First-principles data

Compound  Symmetry  Theory  Result
BaAu2Bi2  P21/m  HSE03+SOC  volume of the unit cell (10 atoms) 289.9 Å³
Re3Ga  Fm-3m, #225  HISS  volume of the unit cell 227.8 Å³; number of formula units Z 4
CuGe  Immm, #71  r²SCAN  volume of the unit cell 123.4 Å³; number of atoms in the cell 8
LaYBe4C4  P4/mmm, #123  r²SCAN  volume of the unit cell 101.1 Å³; number of formula units Z 1
Na2LiN3O6  Imm2, #44  SevenNet-l3i5 (machine-learned potential)  volume of the unit cell (Z = 2) 306.6 Å³; volume per atom 12.78 Å³
Bi16Sc15MoO48  R3, #146  r²SCAN  volume of the unit cell (hexagonal axes) 3302 Å³; number of atoms in the cell 240
InAl4As4Sb  Imm2, #44  PET-OMAD-S (machine-learned potential)  volume of the unit cell 501.6 Å³; number of formula units Z 2
CsBeBr2Cl  Cmc2_1, #36  PET-OMAD-S (machine-learned potential)  volume of the unit cell (Z = 4) 639.1 Å³